{"formula": "TaON", "sg": "C2/m", "case": "N vacancy, site 4i at 0.05 0 0.86", "xc": "r²SCAN with HSE06 band edges", "remark": "further charges may be stable", "zero-phonon line for hole capture in charge state +1 [eV]": 2.39, "relaxation energy E_rel (hole capture, initial charge +1) [eV]": 0.85, "⟨ħω⟩ (h⁺ capture, initial q = +1) [meV]": 51, "HR factor S, lower limit (h⁺ capture, charge state +1)": 16.9, "ΔEb (classical, nonradiative hole capture, q = +1) [eV]": 0.69, "emission peak energy for radiative hole capture in charge state +1 [eV]": 1.54}
{"formula": "YBiSe3", "sg": "P21/m", "case": "Bi on Se's site, site 2e at 0.75 0.25 -0.02", "xc": "r²SCAN+rVV10 with HSE06 band edges", "remark": "further charges may be stable", "0–0 transition energy for electron capture starting from charge state 0 [eV]": 1.15, "Franck-Condon shift dFC for capture of an electron by a center of charge 0 [eV]": 0.28, "avg. phonon energy (e⁻ capture at q = 0) [meV]": 16, "lower bound to the Huang-Rhys S factor for electron capture at a centre in charge state 0": 18.2, "classical barrier for nonradiative electron capture in the 0 charge state [eV]": 0.66, "vertical emission energy for radiative electron capture by the 0 state [eV]": 0.86}
{"formula": "SnB4O7", "sg": "Pmn21", "case": "interstitial O", "xc": "r²SCAN with HSE06 band edges", "remark": "further charges may be stable", "zero-phonon line for hole capture in charge state -2 [eV]": 2.62, "relaxation energy E_rel (hole capture, initial charge -2) [eV]": 2.13}
{"formula": "hexagonal W2MoSe2S4", "sg": "P-6m2, hexagonal", "case": "V_W defect", "xc": "r²SCAN+rVV10 with HSE06 band edges", "remark": "further charges may be stable", "zero-phonon line for hole capture in charge state -3 [eV]": 0.85, "relaxation energy E_rel (hole capture, initial charge -3) [eV]": 0.03, "emission peak energy for radiative hole capture in charge state -3 [eV]": 0.83, "luminescence band width at 300 K for capture of a hole by the defect with charge -3 [eV]": 0.09}
{"formula": "trigonal ordered Mg0.5Zn0.5Se", "sg": "P3m1, trigonal", "case": "Li_Mg defect", "xc": "r²SCAN+rVV10 with HSE06 band edges", "remark": "further charges may be stable", "0–0 transition energy for electron capture starting from charge state 0 [eV]": 2.22, "Franck-Condon shift dFC for capture of an electron by a center of charge 0 [eV]": 0.49, "avg. phonon energy (e⁻ capture at q = 0) [meV]": 30, "lower bound to the Huang-Rhys S factor for electron capture at a centre in charge state 0": 16.2, "classical barrier for nonradiative electron capture in the 0 charge state [eV]": 1.52, "vertical emission energy for radiative electron capture by the 0 state [eV]": 1.73}
{"formula": "monoclinic Hf2TiS6", "sg": "C2/m, monoclinic", "case": "vanadium atom occupying a hafnium lattice site", "xc": "r²SCAN+rVV10 with HSE06 band edges", "0–0 transition energy for electron capture starting from charge state 0 [eV]": 0.75, "classical barrier for nonradiative electron capture in the 0 charge state [eV]": 0.01}
{"formula": "orthorhombic CaZrO3", "sg": "Pnma", "case": "interstitial O", "xc": "r²SCAN with HSE06 band edges", "zero-phonon line for hole capture in charge state -1 [eV]": 2.92, "relaxation energy E_rel (hole capture, initial charge -1) [eV]": 2.23}
{"formula": "beta-Ga2O3", "sg": "C2/m", "case": "W on Ga's site, site 4i at 0.34 0 0.19", "xc": "DD-RSH-CAM", "0–0 transition energy for electron capture starting from charge state +3 [eV]": 3.29, "Franck-Condon shift dFC for capture of an electron by a center of charge +3 [eV]": 1.17, "avg. phonon energy (e⁻ capture at q = +3) [meV]": 87, "lower bound to the Huang-Rhys S factor for electron capture at a centre in charge state +3": 13.5, "classical barrier for nonradiative electron capture in the +3 charge state [eV]": 0.96, "vertical emission energy for radiative electron capture by the +3 state [eV]": 2.12}
{"formula": "rhombohedral lanthanum oxyfluoride", "case": "O_F defect", "xc": "r²SCAN with HSE06 band edges", "remark": "further charges may be stable", "0–0 transition energy for electron capture starting from charge state 0 [eV]": 4.62, "Franck-Condon shift dFC for capture of an electron by a center of charge 0 [eV]": 1.32, "avg. phonon energy (e⁻ capture at q = 0) [meV]": 40, "lower bound to the Huang-Rhys S factor for electron capture at a centre in charge state 0": 33.5, "classical barrier for nonradiative electron capture in the 0 charge state [eV]": 2.05, "vertical emission energy for radiative electron capture by the 0 state [eV]": 3.30}
{"formula": "monoclinic Mg3Te2Se", "sg": "Cc, monoclinic", "case": "Mg_i defect", "xc": "r²SCAN+rVV10 with HSE06 band edges", "remark": "further charges may be stable", "zero-phonon line for hole capture in charge state +1 [eV]": 2.52, "emission peak energy for radiative hole capture in charge state +1 [eV]": 1.68, "luminescence band width at 300 K for capture of a hole by the defect with charge +1 [eV]": 0.50}
{"formula": "tetragonal InAsS4", "sg": "I-4, tetragonal", "case": "Cr_In defect", "xc": "r²SCAN+rVV10 with HSE06 band edges", "remark": "further charges may be stable", "zero-phonon line for hole capture in charge state -1 [eV]": 1.91, "relaxation energy E_rel (hole capture, initial charge -1) [eV]": 0.52, "⟨ħω⟩ (h⁺ capture, initial q = -1) [meV]": 28, "HR factor S, lower limit (h⁺ capture, charge state -1)": 18.9, "ΔEb (classical, nonradiative hole capture, q = -1) [eV]": 0.92, "emission peak energy for radiative hole capture in charge state -1 [eV]": 1.39}
{"formula": "CaGe(BO3)2", "sg": "R-3", "case": "B vacancy", "xc": "r²SCAN with HSE06 band edges", "0–0 transition energy for electron capture starting from charge state +1 [eV]": 3.48, "Franck-Condon shift dFC for capture of an electron by a center of charge +1 [eV]": 2.78, "avg. phonon energy (e⁻ capture at q = +1) [meV]": 54, "lower bound to the Huang-Rhys S factor for electron capture at a centre in charge state +1": 51.5, "classical barrier for nonradiative electron capture in the +1 charge state [eV]": 0.04}
{"formula": "monoclinic calcium pyrovanadate", "sg": "C2/m, monoclinic", "case": "Ni_V defect", "xc": "r²SCAN with HSE06 band edges", "zero-phonon line for hole capture in charge state -2 [eV]": 2.60, "relaxation energy E_rel (hole capture, initial charge -2) [eV]": 0.71, "⟨ħω⟩ (h⁺ capture, initial q = -2) [meV]": 57, "ΔEb (classical, nonradiative hole capture, q = -2) [eV]": 1.25, "emission peak energy for radiative hole capture in charge state -2 [eV]": 1.89, "luminescence band width at 300 K for capture of a hole by the defect with charge -2 [eV]": 0.53}
{"formula": "wurtz-stannite Cu2HgSiS4", "case": "N_S defect, site at 0 0.36 0.09, multiplicity 2, Wyckoff letter a", "xc": "r²SCAN with HSE06 band edges", "remark": "further charges may be stable", "0–0 transition energy for electron capture starting from charge state 0 [eV]": 1.12, "Franck-Condon shift dFC for capture of an electron by a center of charge 0 [eV]": 0.21, "avg. phonon energy (e⁻ capture at q = 0) [meV]": 37, "classical barrier for nonradiative electron capture in the 0 charge state [eV]": 0.98, "vertical emission energy for radiative electron capture by the 0 state [eV]": 0.91, "photoluminescence linewidth at 300 K for recombination of a conduction-band electron with the defect in charge state 0 [eV]": 0.27}
{"formula": "tetragonal SrAu2O4", "sg": "I41/a, tetragonal", "case": "V_Au defect", "xc": "r²SCAN with HSE06 band edges", "zero-phonon line for hole capture in charge state -1 [eV]": 1.71}
{"formula": "rutile stannic oxide", "sg": "P42/mnm, tetragonal", "case": "Cu_i defect", "xc": "HSE06", "zero-phonon line for hole capture in charge state +1 [eV]": 2.26, "relaxation energy E_rel (hole capture, initial charge +1) [eV]": 1.10, "⟨ħω⟩ (h⁺ capture, initial q = +1) [meV]": 58, "HR factor S, lower limit (h⁺ capture, charge state +1)": 18.9, "ΔEb (classical, nonradiative hole capture, q = +1) [eV]": 0.30, "emission peak energy for radiative hole capture in charge state +1 [eV]": 1.16}
{"formula": "breyite (calcium metasilicate)", "sg": "P-1, triclinic", "case": "N_O defect, on the 2i (0.45, 0.69, 0.86) site", "xc": "HSE06", "0–0 transition energy for electron capture starting from charge state 0 [eV]": 4.12, "Franck-Condon shift dFC for capture of an electron by a center of charge 0 [eV]": 1.40, "avg. phonon energy (e⁻ capture at q = 0) [meV]": 84, "lower bound to the Huang-Rhys S factor for electron capture at a centre in charge state 0": 16.6, "classical barrier for nonradiative electron capture in the 0 charge state [eV]": 1.32, "vertical emission energy for radiative electron capture by the 0 state [eV]": 2.72}
{"formula": "YMgAlSe4", "sg": "Imma", "case": "Li on Mg's site", "xc": "r²SCAN+rVV10 with HSE06 band edges", "remark": "further charges may be stable", "0–0 transition energy for electron capture starting from charge state 0 [eV]": 0.99, "Franck-Condon shift dFC for capture of an electron by a center of charge 0 [eV]": 0.61, "avg. phonon energy (e⁻ capture at q = 0) [meV]": 26, "lower bound to the Huang-Rhys S factor for electron capture at a centre in charge state 0": 23.1, "classical barrier for nonradiative electron capture in the 0 charge state [eV]": 0.06}
{"formula": "tetragonal BaLa2PtO5", "sg": "P4/mbm, tetragonal", "case": "Y_Ba defect", "xc": "r²SCAN with HSE06 band edges", "zero-phonon line for hole capture in charge state 0 [eV]": 2.75, "relaxation energy E_rel (hole capture, initial charge 0) [eV]": 1.15, "⟨ħω⟩ (h⁺ capture, initial q = 0) [meV]": 63, "HR factor S, lower limit (h⁺ capture, charge state 0)": 18.3, "ΔEb (classical, nonradiative hole capture, q = 0) [eV]": 0.56, "emission peak energy for radiative hole capture in charge state 0 [eV]": 1.60}
{"formula": "BaTi4O9", "sg": "Pmmn", "case": "O vacancy, site 4e at 0.25 0.6 0.94", "xc": "DD-RSH-CAM", "remark": "further charges may be stable", "zero-phonon line for hole capture in charge state +1 [eV]": 3.90, "relaxation energy E_rel (hole capture, initial charge +1) [eV]": 1.45, "⟨ħω⟩ (h⁺ capture, initial q = +1) [meV]": 82, "HR factor S, lower limit (h⁺ capture, charge state +1)": 17.6, "emission peak energy for radiative hole capture in charge state +1 [eV]": 2.46, "luminescence band width at 300 K for capture of a hole by the defect with charge +1 [eV]": 0.85}
{"formula": "Sr2CuO2Br", "sg": "R-3m", "case": "Cu on Sr's site", "xc": "r²SCAN with HSE06 band edges", "0–0 transition energy for electron capture starting from charge state 0 [eV]": 2.37, "Franck-Condon shift dFC for capture of an electron by a center of charge 0 [eV]": 1.07, "avg. phonon energy (e⁻ capture at q = 0) [meV]": 33, "classical barrier for nonradiative electron capture in the 0 charge state [eV]": 0.40, "vertical emission energy for radiative electron capture by the 0 state [eV]": 1.31, "photoluminescence linewidth at 300 K for recombination of a conduction-band electron with the defect in charge state 0 [eV]": 0.59}
{"formula": "monoclinic Bi6ZnO7(PO4)2", "sg": "C2, monoclinic", "case": "Fe_Zn defect", "xc": "r²SCAN with HSE06 band edges", "zero-phonon line for hole capture in charge state 0 [eV]": 2.79, "relaxation energy E_rel (hole capture, initial charge 0) [eV]": 0.96, "⟨ħω⟩ (h⁺ capture, initial q = 0) [meV]": 60, "ΔEb (classical, nonradiative hole capture, q = 0) [eV]": 0.86, "emission peak energy for radiative hole capture in charge state 0 [eV]": 1.82, "luminescence band width at 300 K for capture of a hole by the defect with charge 0 [eV]": 0.62}
{"formula": "triclinic silver dimolybdate", "sg": "P-1, triclinic", "case": "Cd_Ag defect, on the 2i (0.23, 0.73, 0.54) site", "xc": "r²SCAN with HSE06 band edges", "remark": "further charges may be stable", "zero-phonon line for hole capture in charge state 0 [eV]": 2.42, "relaxation energy E_rel (hole capture, initial charge 0) [eV]": 0.54, "⟨ħω⟩ (h⁺ capture, initial q = 0) [meV]": 71, "ΔEb (classical, nonradiative hole capture, q = 0) [eV]": 1.63, "emission peak energy for radiative hole capture in charge state 0 [eV]": 1.88, "luminescence band width at 300 K for capture of a hole by the defect with charge 0 [eV]": 0.49}
{"formula": "sulvanite Cu3NbTe4", "sg": "P-43m", "case": "interstitial H", "xc": "r²SCAN+rVV10 with HSE06 band edges", "zero-phonon line for hole capture in charge state -1 [eV]": 0.89, "relaxation energy E_rel (hole capture, initial charge -1) [eV]": 0.15, "emission peak energy for radiative hole capture in charge state -1 [eV]": 0.73, "luminescence band width at 300 K for capture of a hole by the defect with charge -1 [eV]": 0.21}